When monoclinic As1 Cu3 S2 Se2 in C2, monoclinic is calculated with r²SCAN, the bulk modulus K is 74 GPa. When InGeTe2 in R-3m is calculated with r²SCAN, the bulk modulus K is 49 GPa. We ran LDA on cubic cesium lithium bromide (Cs3LiBr4) in Pm-3m, cubic and found that its bulk modulus K is 17 GPa. We ran r²SCAN on LaYPd in P21/c and found that its bulk modulus K is 49 GPa. When monoclinic Bi2 La6 Sb1 Se3 in C2/m, monoclinic is calculated with r²SCAN+rVV10, the bulk modulus K is 64 GPa. We ran r²SCAN on monoclinic Sr-Ag-In compound Sr3AgIn3 in C2/m, monoclinic and found that its bulk modulus K is 33 GPa. When triclinic AgC4NH3I in P-1, triclinic is calculated with r²SCAN+rVV10, the bulk modulus K is 15 GPa. We ran r²SCAN on monoclinic tantalum tungsten silicide (TaWSi4) in C2/m, monoclinic and found that its bulk modulus K is 212 GPa.